Calculated properties

At the rMS-RPBEl level, beta-beryllium nitride shows a conventional cell volume (10 atoms) of 69.62 Å³. According to rVV10, CTe2 (carbon ditelluride) [Cmce] has a unit cell volume of 397.6 Å³, a number of atoms in the cell of 12 and a volume per atom of 33.14 Å³.